GGA-PBEsol run on Ge3SiO8 (C2) finished: unit cell volume = 353.2 Å³, number of formula units Z = 2
r2SCAN+rVV10 run on TlCoMn3O8 (R-3m) finished: unit cell volume (hexagonal axes, 78 atoms) = 1092 Å³
r²SCAN run on tetragonal Co1 Pa1 Si3 (I4mm) finished: unit cell volume = 153.2 Å³, number of formula units Z = 2, volume per atom = 15.32 Å³
MACE-MPA-0 (machine-learned potential) run on C54 titanium disilicide finished: unit cell volume = 335.9 Å³, number of formula units Z = 8
GGA-PBEsol run on orthorhombic Nb1 O6 Pb2 Sb1 (Amm2) finished: unit cell volume (20 atoms) = 310.5 Å³, volume per atom = 15.52 Å³
HSE run on tetragonal Cu2 Ta1 (I4/mmm) finished: unit cell volume (6 atoms) = 84.17 Å³, volume per atom = 14.03 Å³
DFT-LDA run on rhombohedral Al5 As2 P3 (R3m) finished: unit cell volume (hexagonal axes) = 631.8 Å³, number of formula units Z = 3
PET-OMat-S (machine-learned potential) run on tetragonal Cd1 Mo1 O8 Sr1 W1 (I-4) finished: unit cell volume (24 atoms) = 339.1 Å³
GGA-PBEsol run on rhombohedral Ga1 In5 N6 (R3) finished: unit cell volume (hexagonal axes, 36 atoms) = 530.3 Å³
GGA-PBEsol run on tetragonal Ag1 Cu1 In1 (I4/mmm) finished: unit cell volume = 209.9 Å³, number of formula units Z = 4, volume per atom = 17.49 Å³
GGA-PBEsol run on tetragonal La1 Nb1 O6 Pb2 (P4/mmm) finished: unit cell volume = 159.0 Å³, number of atoms in the cell = 10
PET-OMAD-S (machine-learned potential) run on InGaPAs (Cm) finished: unit cell volume (24 atoms) = 574.5 Å³